Computed values

UPdGa [P-62m], (10-10) surface, 17.6 Å film; PBEsol; work function φ 3.3 eV
Th5Bi3(10-11) slab [P63/mcm], top layer Bi, then Th; r²SCAN+rVV10; work function φ 3.4 eV
BaPt3(10-10) slab [R-3m], 7.9 Å film; LDA; work function φ 3.7 eV
KMo3Se3(11-20) slab [P63/m]; r²SCAN; work function φ 4.0 eV